Calculated properties

Task: estimate the r²SCAN result for CaY$_2$Sc in No. 160.
Answer: volume 33 Å³/atom

Task: estimate the r²SCAN result for sillenite-type bismuth silicon oxide (at 300 K).
Answer: cubic forces at classical thermal displacements percent of harmonic 16, four phonon percent of heat carrying phonons scattering 36 and tunnelling percent of conductivity 64

Task: estimate the HSE06 result for the (12$\bar{1}$) face of Y$_{11}$Nb$_3$O$_{24}$ in No. 1 (terminated by 5 O, with 4 O beneath, from the bulk band edges).
Answer: surface ionization energy 7.0 eV

Q: What does r2SCAN+rVV10 give for the (321) face of W$_3$Mo in No. 223?
A: The surface energy is 4.0 J/m2.

Task: estimate the r²SCAN result for Mg$_2$AgIn in No. 123.
Answer: colour CIELAB (L*) 93, colour CIELAB (a*) -3, colour CIELAB (b*) 2 and colour CIELAB (C*) 4

Task: estimate the r2SCAN shifted to the HSE06 gap result for Ca$_3$Cu$_2$O$_4$F$_2$ in No. 139.
Answer: onset of direct absorption at 1 per μm 3.73 eV, theoretical onset above band gap 0.93 eV, onset of direct absorption at 10 per μm 3.73 eV, direct absorption at 589 nm 0.00 per μm and efficiency of an ideal solar cell 0.5 μm thick by direct absorption 0.3 %

Q: What does r²SCAN give for the (111) face of Sc$_3$Ni$_5$B$_2$ in No. 127?
A: The work function is 3.6 eV.

Task: estimate the r²SCAN result for Eu-151 Moessbauer spectrometry of Eu$_6$ReO$_{12}$ in No. 148.
Answer: isomer shift against EuF3 (Eu) -0.9 mm/s